DFT results

* β-Ga2O3/β-Al0.5In0.5GaO3 on β-Al0.5In0.5GaO3(010): a dielectric-dependent hybrid with spin–orbit coupling (remark: this method failed a lab check: barrier for holes) valence band discontinuity ΔE_v (positive if higher in β-Ga₂O₃) -0.131 eV
* SrPtAuIn (R3m): SevenNet-l3i5 (machine-learned potential) lowest q = 0 optical phonon frequency ν_opt (minus sign if imaginary) 61.49 cm-1